DFT results

With DFT-r2SCAN, we obtain for α-Co$_3$Sn$_2$ a total magnetic moment of 4.17 μB per formula unit.

With DFT-r2SCAN, we obtain for Ca$_3$Os$_4$Si$_4$ (No. 139) a magnetic moment of 0.00 μB/formula unit.

With DFT-PBE, we obtain for RbPF$_6$ (rubidium hexafluorophosphate) (No. 166) a magnetic moment of 0.00 μB/formula unit.

With HSE06+D3, we obtain for (CH$_3$NH$_3$)$_2$CdBr$_4$ (No. 64) a total magnetic moment per formula unit of 0.00 μB.

With BEEF-vdW, we obtain for W$_3$VTe$_8$ (No. 187) (remark: another spin order may be lower) a magnetic moment of 0.95 μB/formula unit.

Calculations on ScGa$_2$CrO$_6$ (No. 146) with B3PW91 (remark: another spin order may be lower) yield a magnetic moment of 3.0 μB/formula unit.

Calculations on RbVN$_2$ (No. 122) with DFT-PBE yield a net magnetisation of 0.00 μB per formula unit.

With HSE06+D3, we obtain for InSiTe3 (P-31m) a net moment per formula unit of 0.00 μB.